Formula	Symmetry	Functional	Result
Ti2CrNi	P4/mmm	r2SCAN	magnetic ordering (Curie) temperature 557 K; mean-field estimate of the ordering temperature 806 K; θ_CW 806 K; magnon bandwidth 450 meV
La3Y13O24	C2, no. 5	r2SCAN	formation energy -3.82 eV per atom
C10H4Cl4N2O2	C2/c, no. 15	r2SCAN+rVV10	nitrogen 2p occupation number per atom 3.6; occupied N 2p band centre relative to the VBM -3.92 eV; chlorine 3p occupation number per atom 5.0; occupied Cl 3p band centre relative to the VBM -2.88 eV
Nb5Ga2Sn	Fmmm, no. 69	r2SCAN	mean Bader charge on niobium atoms 0.58 e; mean Bader charge on gallium atoms -0.95 e; mean Bader charge on tin atoms -0.99 e
Ba3SeS2	C2/c, no. 15	r2SCAN+rVV10	stiffness matrix element C11 76.5 GPa; stiffness matrix element C12 24.2 GPa; stiffness matrix element C13 32.6 GPa; stiffness matrix element C22 76.3 GPa; stiffness matrix element C23 32.6 GPa; stiffness matrix element C33 68.0 GPa
Sr3Mg4ON4	R-3m	r2SCAN+U ΔSCF, scaled to measurement	estimated energy of the first Ce³⁺ 4f–5d absorption band 1.95 eV
RbK4CuSb2	R-3m, no. 166	AM05	formation energy -0.31 eV per atom
YbNi4Au	F-43m, no. 216	r2SCAN	μ_0M_s 0.32 T; spin polarization at the Fermi level -86 %